Simulation summary

At the PET-MAD-S 1.6 (machine-learned potential) level, W5Ag2 in C2/m shows a conventional cell volume (Z = 2) of 228.6 Å³ and a volume per atom of 16.33 Å³. At the DFT (r2SCAN) level, PtSi3P2 in P1 shows a unit cell volume (Z = 2) of 205.6 Å³. At the Stillinger-Weber (force field) level, Zn6SSe4Te in P3m1 shows a volume of the unit cell (Z = 1) of 281.1 Å³ and a volume per atom of 23.42 Å³. According to r²SCAN+U, Li2NiTiO4 in P2/m has a unit-cell volume of 71.76 Å³, a number of formula units Z of 1 and a volume per atom of 8.970 Å³. According to DFT (LDA), RhAl3S6 in R-3 has a cell volume (hexagonal axes, Z = 3) of 509.3 Å³ and a volume per atom of 16.98 Å³. At the CHGNet 0.3.0 (machine-learned potential) level, SnS in F-43m shows a unit cell volume (8 atoms) of 268.6 Å³. At the SG4 level, SrRh2SiAs in I4mm shows a volume of the conventional unit cell of 178.1 Å³ and a number of atoms in the cell of 10. According to DFT (r2SCAN), Cd2Si2AsP3 in C2 has a volume of the unit cell of 349.3 Å³ and a number of atoms in the cell of 16. According to DFT (r2SCAN), Sr2ZrPbO6 in I4/m has a conventional cell volume of 285.8 Å³, a number of formula units Z of 2 and a volume per atom of 14.29 Å³. According to PET-OMat-S (machine-learned potential), Cu3AsS4 in P-43m has a unit cell volume of 149.5 Å³ and a number of formula units Z of 1. At the DFT-PBEsol level, VNbSe4 in P21/c shows a cell volume V (12 atoms) of 238.6 Å³. According to DFT-PBEsol, InBiSe2 in Cm has a unit cell volume of 871.3 Å³ and a number of formula units Z of 8. At the hybrid DFT (HSE06) level, NiPtAs2 in P-3m1 shows a volume of the conventional unit cell (4 atoms) of 62.49 Å³ and a volume per atom of 15.62 Å³. At the hybrid DFT (HSE06) level, Nb2TiVO8 in Cmmm shows a cell volume of 263.2 Å³ and a number of atoms in the cell of 24. According to r²SCAN+D3(BJ), BiInSb2Se6 in R3m has a unit-cell volume (hexagonal axes, 30 atoms) of 814.1 Å³. At the DFT (r2SCAN) level, In4AsBi3 in Pmm2 shows a cell volume of 286.3 Å³ and a number of formula units Z of 1. According to PET-OMat-S+D3(BJ) (machine-learned potential), In2GaAlAs4 in I-4 has a volume of the conventional unit cell of 408.1 Å³ and a number of formula units Z of 2. According to DFT (LDA), CoRuSi4 in P4/mmm has a volume of the unit cell (Z = 1) of 80.32 Å³ and a volume per atom of 13.39 Å³. According to DFT (LDA), KMg4PAs2 in P4/mmm has a conventional cell volume of 185.7 Å³ and a number of atoms in the cell of 8. At the PET-OMAD-S (machine-learned potential) level, Mg2SiO4 in I4/mmm shows a unit cell volume (14 atoms) of 128.4 Å³. According to DFT-PBEsol, CoCuRh4O8 in F-43m has a cell volume V of 604.4 Å³, a number of atoms in the cell of 56 and a volume per atom of 10.79 Å³. According to r²SCAN+rVV10, LiBi3O4Cl2 in Amm2 has a volume of the unit cell of 353.4 Å³ and a number of formula units Z of 2. According to DFT-PBEsol, Nb4AsP3 in C2 has a unit-cell volume of 254.9 Å³ and a number of formula units Z of 2. At the DFT-PBEsol level, KCuH2O2 in C2 shows a unit cell volume (12 atoms) of 165.1 Å³.